With PBEsol+DMFT, we obtain for SrRuS3 (Pnma) a Sommerfeld coefficient of 19.920 mJ/(mol K²).
Calculations on Sc3CoIn2 (P4/mmm) (pressurized to 10 GPa) with PBEsol+DMFT yield a Sommerfeld coefficient of 12.996 mJ/(mol K²).
With DFT-r2SCAN, we obtain for Cu2HgSnSeS3 (Cm) an E_hull of 26 meV/atom, an atomization energy per atom of 3.23 eV per atom, a density of states at the Fermi level of 0.004 per eV per atom, a bare Sommerfeld coefficient of 0.072 mJ/(mol K²), a D_calc of 5.83 g cm⁻³ and a formation energy E_f calculated with spin–orbit coupling (SOC) of -0.372 eV per atom.
Calculations on ordered Ta0.5Nb0.5Rh (P4/mmm) with DFT-r2SCAN yield an E_hull of 33 meV/atom, an atomization energy per atom of 6.79 eV per atom, a density of states at the Fermi level of 0.75 per eV per atom, a bare Sommerfeld coefficient of 3.56 mJ/(mol K²), a D_calc of 12.75 g cm⁻³ and a formation energy E_f calculated with spin–orbit coupling (SOC) of -0.477 eV per atom.
With PBEsol+DMFT, we obtain for Ta4FeRh (P4/mcc) a Sommerfeld coefficient of 14.940 mJ/(mol K²).
Calculations on ordered Sc2Hf0.5Zr0.5 (C2/c) with DFT-r2SCAN yield an E_hull of 32 meV/atom, an atomization energy per atom of 4.67 eV per atom, a density of states at the Fermi level of 0.98 per eV per atom, a bare Sommerfeld coefficient of 6.93 mJ/(mol K²), a D_calc of 5.15 g cm⁻³ and a formation energy E_f calculated with spin–orbit coupling (SOC) of 0.022 eV per atom.
With PBEsol+DMFT, we obtain for CuNi5Sb2 (I4/mmm) a Sommerfeld coefficient of 29.024 mJ/(mol K²).
With DFT-r2SCAN, we obtain for ordered SiSe1.5S0.5 (C2) an isotropically averaged linear thermal expansion coefficient (TEC) at 300 K of 10.04 10⁻⁶/K, an overall Grueneisen parameter (T = 300 K) of 0.523, an isobaric heat capacity at 300 K of 65.40 J/(mol K) and a standard entropy at 298.15 K of 89.22 J/(mol K).
With r²SCAN+rVV10, we obtain for TaSeS (R3m) an E_hull of 4 meV/atom, a density of states at the Fermi level of 0.52 per eV per atom, a bare Sommerfeld coefficient of 3.69 mJ/(mol K²), a D_calc of 7.74 g cm⁻³ and a formation energy E_f calculated with spin–orbit coupling (SOC) of -1.069 eV per atom.
Calculations on SrLa2Fe3O9 (P21/c) with r²SCAN+U yield an E_hull of 7 meV/atom, a density of states at the Fermi level of 0.11 per eV per atom, a bare Sommerfeld coefficient of 3.8 mJ/(mol K²) and a D_calc of 6.28 g cm⁻³.
With DFT-r2SCAN, we obtain for ZrTaSi (Pnma) an E_hull of 0.0 meV/atom, an atomization energy per atom of 6.89 eV per atom, a density of states at the Fermi level of 0.53 per eV per atom, a bare Sommerfeld coefficient of 3.75 mJ/(mol K²), a D_calc of 9.27 g cm⁻³ and a formation energy E_f calculated with spin–orbit coupling (SOC) of -0.783 eV per atom.
Calculations on CaAl12Si4O27 (P-3) with DFT-r2SCAN yield a 50 K vibrational entropy of 9 J/(mol K), a 100 K vibrational entropy of 53 J/(mol K), a 200 K vibrational entropy of 251 J/(mol K), a 298 K vibrational entropy of 480 J/(mol K), a 600 K vibrational entropy of 1060 J/(mol K) and a 1000 K vibrational entropy of 1575 J/(mol K).
With DFT-r2SCAN, we obtain for ordered Hf1.5Zr0.5Ru (P4/mmm) an E_hull of 41 meV/atom, an atomization energy per atom of 6.77 eV per atom, a density of states at the Fermi level of 0.57 per eV per atom, a bare Sommerfeld coefficient of 4.02 mJ/(mol K²), a D_calc of 12.27 g cm⁻³ and a formation energy E_f calculated with spin–orbit coupling (SOC) of -0.550 eV per atom.
With DFT-r2SCAN, we obtain for Pd21Sn2P6 (Fm-3m) an E_hull of 18 meV/atom, an atomization energy per atom of 4.41 eV per atom, a density of states at the Fermi level of 0.21 per eV per atom, a bare Sommerfeld coefficient of 13.9 mJ/(mol K²), a D_calc of 10.07 g cm⁻³ and a formation energy E_f calculated with spin–orbit coupling (SOC) of -0.507 eV per atom.
Calculations on MnRuPtAl (F-43m) with DFT-r2SCAN yield an E_hull of 45 meV/atom, an atomization energy per atom of 5.42 eV per atom, a density of states at the Fermi level of 0.33 per eV per atom, a bare Sommerfeld coefficient of 3.08 mJ/(mol K²), a D_calc of 11.3 g cm⁻³ and a formation energy E_f calculated with spin–orbit coupling (SOC) of -0.709 eV per atom.
Calculations on Cu3TiS4 (I-42m) with DFT-r2SCAN yield an E_hull of 30 meV/atom, an atomization energy per atom of 4.26 eV per atom, a density of states at the Fermi level of 0.75 per eV per atom, a bare Sommerfeld coefficient of 14.16 mJ/(mol K²) and a D_calc of 4.14 g cm⁻³.